When Cu1 F1 S1 Sr1 (space group P4/nmm) is calculated with GGA-PBEsol, the formation energy is -2.13 eV per atom.

When Al1 K3 O8 P2 (space group C2/m) is calculated with r²SCAN, the formation energy is -2.63 eV per atom.

When Ba2 Lu1 Nb1 O6 (space group Fm-3m) is calculated with r2SCAN shifted to the HSE06 gap, the onset of direct absorption at 10 per μm is 4.74 eV, the direct absorption at 589 nm is 0.00 per μm and the efficiency of an ideal solar cell 0.5 μm thick by direct absorption is 0.0 %.

We ran MS0 on LiMoOsAl (space group F-43m) (-1.2% biaxial strain in the (001) plane) and found that its density of states within about 0.2 eV of the Fermi level is 0.104 states/eV per atom, its energy relative to the unstrained cell is 3.616 meV/atom and its mean in-plane stress, positive in tension is -3.384 GPa.

We ran SOGGA11 on ordered In0.75Ga0.25Sb0.25As0.75 (space group Amm2) and found that its bulk modulus is 55 GPa.

We ran rMS-RPBEl on rocksalt CoN and found that its density of states within about 0.4 eV of the Fermi level is 0.803 states/eV per atom.

When the (101) surface of CuGaAl (space group P4/nmm) (9.9 Å film) is calculated with GAM (remark: doubtful: it includes the strain energy of another functional's geometry), the surface energy is 1.10 J/m².

When MAX-phase Zr2InN is calculated with r²SCAN, the field gradient Vzz (Zr) is 3.05 ×10²¹ V/m², the field gradient's asymmetry (Zr) is 0.00, the quadrupole coupling size (Zr) is 13.0 MHz, the highest NQR line (Zr) is 3.90 MHz, the field gradient Vzz (In) is -24.3 ×10²¹ V/m² and the field gradient's asymmetry (In) is 0.00.